formula; space group; case; theory; result
B13O6S9; No. 143; -; r2SCAN+rVV10; "calculated density 2.45 g/cm³; E_hull (compound itself excluded from the hull) 39 meV/atom; E_coh per atom 5.72 eV atom⁻¹"
Ga21Ni10Y4; No. 12; -; r2SCAN meta-GGA; "Ga 4p orbital occupancy per atom 2.2; Ga 4p-band center vs. EF (occupied states) -3.82 eV"
rock-salt SnSb; No. 225; (110) surface plane, terminated by half a layer of SnSb, with SnSb beneath; r2SCAN+rVV10; E_vac − EF 4.46 eV
AgTeBr4; No. 66; -; HSE06 hybrid DFT; calculated energy band gap 0.00 eV